DFT results

r2SCAN run on monoclinic CsLiOs2O8 (space group C2/m) finished: nearest neighbours (Os–O) = 1.73 Å, nearest neighbours (Li–O) = 2.05 Å, nearest neighbours (Cs–O) = 3.12 Å
r2SCAN+rVV10 run on monoclinic C6H3ClF3NO (space group P2_1/c) finished: nearest neighbours (H–N) = 1.03 Å, nearest neighbours (C–H) = 1.08 Å, nearest neighbours (C–O) = 1.24 Å, nearest neighbours (C–F) = 1.35 Å, nearest neighbours (C–C) = 1.36 Å, nearest neighbours (C–Cl) = 1.72 Å
r2SCAN run on orthorhombic La4AlSi3 (space group Pmm2) finished: nearest neighbours (Si–Si) = 2.52 Å, nearest neighbours (Al–Si) = 2.55 Å, nearest neighbours (La–Si) = 3.19 Å, nearest neighbours (La–Al) = 3.21 Å
r2SCAN run on hexagonal calcium oxide (space group P6_3/mmc) finished: nearest neighbours (Ca–O) = 2.39 Å
r2SCAN run on ScCo3Si7 (space group R-3c) finished: nearest neighbours (Co–Si) = 2.29 Å, nearest neighbours (Sc–Co) = 2.89 Å
r2SCAN run on monoclinic ScMnC (space group C2/m) finished: nearest neighbours (Mn–C) = 1.96 Å, nearest neighbours (Sc–C) = 2.45 Å
r2SCAN run on hexagonal ZrNiSb (space group P-6m2) finished: nearest neighbours (Ni–Sb) = 2.40 Å, nearest neighbours (Zr–Sb) = 3.04 Å
r2SCAN run on tetragonal Ir4GaAl3 (space group P4/mmm) finished: nearest neighbours (Ir–Al) = 2.60 Å, nearest neighbours (Ir–Ga) = 2.61 Å
r2SCAN run on orthorhombic CsSiBO4 (space group Pna2_1) finished: nearest neighbours (B–O) = 1.46 Å, nearest neighbours (Si–O) = 1.61 Å, nearest neighbours (Cs–O) = 2.99 Å
r2SCAN+rVV10 run on tetragonal Rb4Cu3Br10 (space group I4/mmm) finished: nearest neighbours (Cu–Br) = 2.54 Å, nearest neighbours (Rb–Br) = 3.40 Å
r2SCAN run on PuOTe (space group P4/nmm) finished: nearest neighbours (Pu–O) = 2.35 Å, nearest neighbours (Pu–Te) = 3.25 Å
r2SCAN+rVV10 run on monoclinic C11H14N4O9 (space group P2_1) finished: nearest neighbours (H–O) = 1.01 Å, nearest neighbours (H–N) = 1.03 Å, nearest neighbours (C–H) = 1.08 Å, nearest neighbours (C–O) = 1.22 Å, nearest neighbours (O–N) = 1.23 Å, nearest neighbours (C–C) = 1.37 Å
r2SCAN run on hexagonal TaAl5 (space group P6_322) finished: nearest neighbours (Al–Al) = 2.78 Å, nearest neighbours (Ta–Al) = 2.78 Å
r2SCAN run on La2IrPtC (space group P4/mmm) finished: nearest neighbours (Ir–C) = 1.91 Å, nearest neighbours (La–C) = 2.66 Å, nearest neighbours (La–Pt) = 3.28 Å
r2SCAN run on CoNiSi (space group Pnma) finished: nearest neighbours (Co–Si) = 2.28 Å, nearest neighbours (Ni–Si) = 2.33 Å
r2SCAN run on trigonal CaYNi2P2 (space group P-3m1) finished: nearest neighbours (Ni–P) = 2.23 Å, nearest neighbours (Y–Ni) = 2.94 Å, nearest neighbours (Ca–P) = 3.04 Å